First-principles data

Crystal  Space group  Theory  Result  expt.
MgReCO6  P-1  r²SCAN  density 3.75 g/cm³; crystal binding energy relative to isolated atoms 5.70 eV atom⁻¹  -
C₄H₆S₆  C2, monoclinic  r2SCAN+D4  density 1.57 g/cm³; E_hull (compound itself excluded from the hull) 156 meV/atom  -
CaLa₃V₄O₁₂  Pm, monoclinic  r²SCAN  density 6.06 g/cm³; E_hull (compound itself excluded from the hull) 0 meV/atom; crystal binding energy relative to isolated atoms 6.56 eV atom⁻¹; density of states at the Fermi energy 0.21 per eV per atom  -
LiMgPO4  Pnma  r²SCAN  density 3.01 g/cm³; E_hull (compound itself excluded from the hull) -19 meV/atom; crystal binding energy relative to isolated atoms 5.35 eV atom⁻¹  -
UReO6  Pnma  r²SCAN  density 7.13 g/cm³; E_hull (compound itself excluded from the hull) 105 meV/atom; crystal binding energy relative to isolated atoms 6.15 eV atom⁻¹  -
PbBrCl3  P-1  r2SCAN+rVV10  density 4.67 g/cm³; crystal binding energy relative to isolated atoms 2.60 eV atom⁻¹  -
CaCl₂  Pca2₁, orthorhombic  r²SCAN  density 2.43 g/cm³; E_hull (compound itself excluded from the hull) 9 meV/atom; crystal binding energy relative to isolated atoms 4.29 eV atom⁻¹  CaCl2 (Pnnm): cohesive energy 4.17 eV per atom (heats of formation); CaCl2 (hydrophilite, Pnnm): density 2.152 g/cm³ (288 K)
Li₂IrCuZn₂  P3̄m1, trigonal  r²SCAN  density 8.48 g/cm³; crystal binding energy relative to isolated atoms 3.10 eV atom⁻¹; density of states at the Fermi energy 0.29 per eV per atom  -